r2SCAN gives CoZn₂In in Pmmm, #47 a volumetric mass density of 7.31 g cm⁻³, a decomposition energy (negative if stable) of 255 meV atom⁻¹, an energy of cohesion of 2.32 eV/atom and a total DOS at the Fermi energy of 0.46 per eV per atom.
r2SCAN gives Na₃Sm₂YS₆ in C2/m, #12 (remark: 4f levels left out) an E_above_hull of 1 meV atom⁻¹ and a volumetric mass density of 3.86 g cm⁻³.
GFN1-xTB (tight binding) predicts that MgIr₈ in I4/mmm, #139 has a wavenumber of the lowest-lying optical phonon at the Brillouin zone centre (negative if imaginary) of -108.6 cm^-1.
HSE06 predicts that Rb₂KCdH₅ in I4/mcm, #140 has a calculated band gap Eg of 4.18 eV.
HSE06 gives MgGa₂SnN₄ in Pmm2, #25 an atomic volume of 12.6 Å3/atom.
r2SCAN gives rorisite (CaFCl) in P4/nmm, #129 a wavenumber of the lowest-lying optical phonon at the Brillouin zone centre (negative if imaginary) of 145.0 cm^-1.
r2SCAN predicts that Y₅Co₂Bi in I4/mcm, #140 has an Y 4d PDOS at EF (states/eV/Y atom) of 0.50, a Co 3d PDOS at EF (states/eV/Co atom) of 0.42, a Bi 6s PDOS at EF (states/eV/Bi atom) of 0.009 and a Bi 6p PDOS at EF (states/eV/Bi atom) of 0.14.
r2SCAN with HSE06 band edges predicts that Ge on Sb's site in Ti2FePtSb2 in I-42d has a trap level Et − Ev (0/−1) of 0.15 eV and a trap depth Ec − Et (0/−1) of 1.44 eV.
r2SCAN gives K₃Lu(PO₄)₂ in P2₁/m, #11 a calculated Eg^dir of 5.82 eV.
r2SCAN+SOC predicts that BaPt₂P₄ in Immm, #71 has an atomic volume of 19.8 Å3/atom.
r2SCAN gives Nb2Ni3Ga in P63/mmc a principal EFG component Vzz at the Nb site of -0.89 ×10²¹ V/m², an EFG asymmetry (Nb) of 0.00, a magnitude of the Nb quadrupole coupling constant of 6.88 MHz, a highest NQR transition frequency for Nb of 1.15 MHz, a principal EFG component Vzz at the Ni site of -1.03 ×10²¹ V/m² and an EFG asymmetry (Ni) of 0.62.
r2SCAN predicts that HfTi₂N in Cmmm, #65 has a bulk modulus B of 157 GPa.
HSE06 predicts that the point defect O_{I} in Nb₃TeI₇ in P3m1, #156 (3d site at (0.83, 0.17, 0.74)) has a trap level Et − Ev (+1/0) of 0.37 eV, a trap depth Ec − Et (+1/0) of 0.80 eV, a trap level Et − Ev (0/−1) of 1.01 eV and a trap depth Ec − Et (0/−1) of 0.16 eV.
r2SCAN gives Y2Ru3Ge5 in Ibam a maximum ρλ over the transport axes of 216 ×10⁻¹⁶ Ω m².
r2SCAN predicts that Y₃MgPd₄ in P4/mmm, #123 has a real part of the dielectric function at 633 nm of -8.5 and an imaginary part of the dielectric function at 633 nm of 6.2.
r2SCAN shifted to the HSE06 gap predicts that TlCu(BF₄)₂ in R3̄, #148 has a zero-frequency electronic refractive index of 1.49, a high-frequency dielectric constant of 2.21, a refractive index at a wavelength of 589 nm of 1.50, a long-wavelength Δn of 0.004, a birefringence (λ = 589 nm) of 0.006 and an Abbe number Vd of 58.
r2SCAN predicts that ScMnRh₂ in P4/mmm, #123 has a volumetric mass density of 8.36 g cm⁻³, a decomposition energy (negative if stable) of -12 meV atom⁻¹, an energy of cohesion of 5.33 eV/atom and a total DOS at the Fermi energy of 0.39 per eV per atom.
r2SCAN gives CsMgAcF₆ in Imma, #74 a density of states effective mass for electrons of 0.50 m_0, a conduction-band effective DOS at 300 K of 9e+18 cm^-3, a ΔE to next CB of 1.17 eV, a hole mass of 12 m_0, a mh* (DOS) of 15 m_0 and a Nv at 300 K of 1.5e+21 cm^-3.
r2SCAN+rVV10 predicts that Rb₃BAs₂ in C2/c, #15 has an average second-order on-site IFC of Rb atoms of 27 N/m, an average second-order on-site IFC of B atoms of 249 N/m and an average second-order on-site IFC of As atoms of 141 N/m.
As measured, MgFe2O4 (spinel, Fd-3m) has a magnetic anisotropy constant of -0.0024 MJ/m³ (polycrystal, 293 K, K1). r2SCAN+SOC predicts that inverse spinel MgFe₂O₄ in P4₁22, #91 has a magnetocrystalline anisotropy constant of 0.10 MJ/m³.
r2SCAN+rVV10 predicts that CdSnBi₂ in I4̄2d, #122 (remark: with most of the surface rearranged) has a {001} Wulff area fraction of 0.0 %.
r2SCAN+U predicts that CoFeCrO₄ in Imma, #74 (temperature: 600 K) has a cutoff frequency for 50% of the phonon heat transport in 100 nm grains of 107 cm^-1 and a cutoff frequency for 90% of the phonon heat transport in 100 nm grains of 297 cm^-1.
r2SCAN+rVV10 gives P6/mmm TiB2(10-11) on C2/m BiSe2(100) a shortest nearest-neighbour distance across the interface of 1.99 Å and an interface dipole (ID) of -0.54 eV.
r2SCAN predicts that Hf₃O in P6₃22, #182 has a volumetric mass density of 13.37 g cm⁻³, an energy of cohesion of 6.94 eV/atom and a total DOS at the Fermi energy of 0.534 per eV per atom.
r2SCAN predicts that ZrO₂ in Pca2₁, #29 has a Psp of 51.5 μC/cm2, an upper limit of the energy barrier to polarisation reversal of 19.4 meV atom⁻¹, an upper bound to the double-well depth of the polar distortion of 9.9 meV atom⁻¹, an upper bound on the ideal switching field of 18.8 MV/cm and an E_nonpolar − E_polar of 9.9 meV atom⁻¹.
r2SCAN+U gives AlNpF₆ in Fm3̄m, #225 a F 2p orbital occupancy per atom of 5.6 and a centre of gravity of the occupied F 2p states with respect to the top of the valence band of -6.00 eV.
r2SCAN predicts that NaTlBe₂F₆ in C2/c, #15 has a principal EFG component Vzz at the Be site of -0.43 ×10²¹ V/m², an EFG asymmetry (Be) of 0.42, a magnitude of the Be quadrupole coupling constant of 0.549 MHz and a highest NQR transition frequency for Be of 0.283 MHz.
HSE06 predicts that Zr₄N₂O₅ in I4cm, #108 (biaxially strained by -2% in the (110) plane) has a calculated minimum direct band gap of 3.713 eV.
r2SCAN+rVV10 predicts that the (103) face of Cu₂MgSnTe₄ in I4̄, #82 (terminated by Te over Mg and, on the other side, terminated by Sn over Te) has an average surface energy of 0.56 J/m2 and a mean tensile surface stress τ (in-plane average) of 0.7 N/m.
r2SCAN+rVV10 predicts that Sn₂Sb₂Te₄S in P3̄m1, #164 has a B/G of 1.55, a longitudinal wave speed cL of 3.30 km s⁻¹, a shear wave velocity of 1.94 km s⁻¹, a Debye velocity of 2.15 km s⁻¹, a Debye characteristic temperature of 205 K and a theoretical minimum κL of 0.41 W/(m K).
HSE06 predicts that VI₃ in C2/c, #15 has a magnitude of the largest V magnetic moment within atomic spheres of 1.93 μ_B.
r2SCAN gives Y₆Pt₅Cu in Immm, #71 a real part of the dielectric function at 633 nm of -3.6 and an imaginary part of the dielectric function at 633 nm of 9.1.